Ca2Mg4Zn, (0001) slab, thickness t ≈ 15 Å (ordered-cell indices), Cd substitution at the outermost Mg sites by MS0 => DOS within ~0.2 eV of EF 0.619 states/eV per atom
ordered LaIn0.5Al0.5 in P4/mmm by DFT-r2SCAN => minimum optical phonon frequency ω_min at the Γ point (imaginary modes negative) 78.32 cm^-1
ScAuAl4Ge2 in R-3m by DFT-r2SCAN => average QTAIM atomic volume of Sc 12.5 Å³, average QTAIM atomic volume of Au 38.9 Å³, average QTAIM atomic volume of Al 7.9 Å³, average QTAIM atomic volume of Ge 33.9 Å³
Ti3Te4Se2 in P3m1 by r2SCAN+rVV10 => Drude plasma frequency 2.29 eV, rms electron group velocity at EF 3.85 ×10⁵ m/s, ρλ 40.5 ×10⁻¹⁶ Ω m², lowest Drude plasma frequency 0.47 eV, largest intraband plasma frequency 2.78 eV, ρλ product along the best axis 27.7 ×10⁻¹⁶ Ω m²